formula	space group	method	result
CdBe3S2Te2	Pm	B1WC	unit cell volume (8 atoms) 163.7 Å³; volume per atom 20.47 Å³
NiMoO4 (nickel molybdenum oxide)	No. 63	HSE06 hybrid DFT	unit cell volume (24 atoms) 308.2 Å³; volume per atom 12.84 Å³
LiBeSc5V2N8	No. 10	r2SCAN meta-GGA	unit cell volume 341.4 Å³; number of formula units Z 2
intermetallic YSc3Rh	No. 57	DFT (PBE)	unit cell volume 478.4 Å³; number of formula units Z 4
intermetallic NbIrCu4	No. 216	DFT-LDA	unit cell volume 291.9 Å³; number of atoms in the cell 24
GaRhO3 (gallium rhodium oxide)	No. 148	r2SCAN meta-GGA	unit cell volume (hexagonal axes, 30 atoms) 305.7 Å³
Zn2SeTe	P3m1	PBEsol+D3	unit cell volume 97.34 Å³; number of atoms in the cell 4
AlS (aluminum sulfide)	No. 166	r2SCAN+D3(BJ)	unit cell volume (hexagonal axes) 260.3 Å³; number of atoms in the cell 12
YWB4 (yttrium tungsten boride)	No. 191	DFT-LDA	unit cell volume (Z = 1) 57.82 Å³
Mo2S3Se	No. 31	PBE+D3(BJ)	unit cell volume (12 atoms) 214.9 Å³; volume per atom 17.91 Å³
Zr2TiN3 (zirconium titanium nitride)	No. 71	DFT (PBEsol)	unit cell volume 133.3 Å³; number of formula units Z 2; volume per atom 11.11 Å³
LiHf3H8 (lithium hafnium hydride)	No. 221	r2SCAN meta-GGA	unit cell volume (Z = 1) 101.4 Å³
SrScHf4Pt4Cu2Sn5Sb	No. 156	r2SCAN meta-GGA	unit cell volume 394.9 Å³; number of atoms in the cell 18
CsBiS2 (cesium bismuth sulfide)	No. 160	SCAN	unit cell volume (hexagonal axes, Z = 3) 367.4 Å³; volume per atom 30.62 Å³
Sc2SnSe4 (scandium tin selenide)	No. 12	BLYP	unit cell volume (14 atoms) 400.9 Å³
intermetallic Cs4Pb9	No. 107	DFT (PBE)	unit cell volume (26 atoms) 1292 Å³; volume per atom 49.68 Å³
TaMoC2 (tantalum molybdenum carbide)	No. 164	DFT (PBE)	unit cell volume (Z = 1) 44.65 Å³
MoAs2 (molybdenum arsenide)	No. 139	PBE+D3(BJ)	unit cell volume 94.05 Å³; number of formula units Z 2
Mn3(BF4)2F4	C2	r2SCAN+U	unit cell volume 426.0 Å³; number of atoms in the cell 34
GaV2O5	C2/c	r2SCAN+U	unit cell volume (32 atoms) 379.5 Å³
ZrPt2S2Se4	No. 8	optB88-vdW	unit cell volume (18 atoms) 403.3 Å³
AgBaSeF	P4/nmm	r2SCAN+rVV10	unit cell volume 175.9 Å³; number of atoms in the cell 8; volume per atom 21.99 Å³
intermetallic Ca2Ir2In3	No. 12	r2SCAN meta-GGA	unit cell volume 311.9 Å³; number of atoms in the cell 14; volume per atom 22.28 Å³
chalcopyrite CdSnAs2	-	revPBE	unit cell volume (Z = 4) 492.4 Å³
CaCu2S2	P-3m1	PBEsol+D3	unit cell volume (5 atoms) 80.50 Å³
intermetallic Zr2Rh2GaAl	No. 187	DFT (PBEsol)	unit cell volume 96.98 Å³; number of atoms in the cell 6
NaAgH2O2	No. 6	MACE-MPA-0 (machine-learned potential)	unit cell volume (6 atoms) 71.28 Å³; volume per atom 11.88 Å³
Ga7Sb2As5	No. 160	DFT (PBE)	unit cell volume (hexagonal axes) 1074 Å³; number of atoms in the cell 42; volume per atom 25.56 Å³
Ti2Pt2Au2InAl	No. 115	rMS-RPBEl	unit cell volume 132.3 Å³; number of atoms in the cell 8; volume per atom 16.54 Å³
Cu2SnTe3 (copper tin telluride)	No. 44	DFT (PBEsol)	unit cell volume (12 atoms) 335.5 Å³
Ac4NiMn3O12	I41/a	r2SCAN+U	unit cell volume (Z = 4) 989.6 Å³; volume per atom 12.37 Å³
Zn2SnGeO6	No. 146	rigid-ion Morse (force field)	unit cell volume (hexagonal axes) 313.4 Å³; number of atoms in the cell 30; volume per atom 10.45 Å³